Simulation summary

orthorhombic VIr (space group Cmcm)
functional: r²SCAN
volume of the unit cell (Z = 8): 218.7 Å³
volume per atom: 13.67 Å³

YAl3Cl12 (space group P3112)
functional: r2SCAN+rVV10
volume of the unit cell (Z = 3): 1419 Å³

tetragonal ordered ZnSe0.25Te0.75 (space group P-4m2)
functional: r²SCAN
volume of the unit cell (8 atoms): 216.1 Å³

trigonal KLaAg2Sb2 (space group P-3m1)
functional: r2SCAN+rVV10
volume of the unit cell (Z = 1): 172.9 Å³

rhombohedral NbW3 (space group R-3m)
functional: PBEsol
volume of the unit cell (hexagonal axes, 36 atoms): 594.3 Å³
volume per atom: 16.51 Å³

monoclinic TaCu (space group C2/m)
functional: optB88-vdW
volume of the unit cell: 306.0 Å³
number of formula units Z: 10

tetragonal AuTlSe2 (space group I-4m2)
functional: r²SCAN
volume of the unit cell (Z = 2): 207.2 Å³
volume per atom: 25.90 Å³

tetragonal La2Pd2In (space group P4/mbm)
functional: PBEsol
volume of the unit cell (Z = 2): 238.5 Å³
volume per atom: 23.85 Å³

hexagonal NiCuSn2 (space group P63/mmc)
functional: r²SCAN
volume of the unit cell (Z = 2): 146.8 Å³

monoclinic Ag9Au2Sb (space group C2/m)
functional: r²SCAN
volume of the unit cell (Z = 4): 866.4 Å³

orthorhombic Ca8Au3Si12 (space group Cmmm)
functional: r²SCAN
volume of the unit cell (Z = 4): 2004 Å³

monoclinic ordered AlSe0.625S0.375 (space group Pm)
functional: PBE+D3(BJ)
volume of the unit cell: 375.5 Å³
number of atoms in the cell: 16
volume per atom: 23.47 Å³

orthorhombic strontium dioxide (SrO2) (space group Immm)
functional: r²SCAN
volume of the unit cell (Z = 2): 91.26 Å³
volume per atom: 15.21 Å³

monoclinic RuNiSi2 (space group P21)
functional: MACE-MPA-0+D3(BJ) (machine-learned potential)
volume of the unit cell: 94.11 Å³
number of atoms in the cell: 8

VNi (space group P4/mmm)
functional: r²SCAN
volume of the unit cell: 23.12 Å³
number of atoms in the cell: 2

AlAu2Cu9 (space group P-3m1)
functional: HSE06
volume of the unit cell (Z = 1): 158.2 Å³

Na4H4TeS3 (space group Cm)
functional: r²SCAN
volume of the unit cell (Z = 2): 437.5 Å³

Sc2YAlO6 (space group P-6m2)
functional: MACE-MPA-0+D3(BJ) (machine-learned potential)
volume of the unit cell: 123.9 Å³
number of atoms in the cell: 10
volume per atom: 12.39 Å³

rhombohedral gallium(III) fluoride (GaF3) (space group R-3c)
functional: PET-OMat-S (machine-learned potential)
volume of the unit cell (hexagonal axes, 24 atoms): 298.9 Å³
volume per atom: 12.46 Å³

MgGaCl3 (space group R3c)
functional: r2SCAN+rVV10
volume of the unit cell (hexagonal axes, Z = 6): 699.3 Å³

Zr2ZnAl3 (space group P63/mmc)
functional: LDA
volume of the unit cell (Z = 2): 198.2 Å³

monoclinic SnGeSi4N8 (space group Pm)
functional: SevenNet-0 (machine-learned potential)
volume of the unit cell (14 atoms): 166.4 Å³

monoclinic Sr24As28Te27 (space group Pm)
functional: r2SCAN+rVV10
volume of the unit cell (Z = 1): 2549 Å³
volume per atom: 32.27 Å³

orthorhombic TaW2Si6 (space group C222)
functional: r2SCAN+rVV10
volume of the unit cell (Z = 2): 244.8 Å³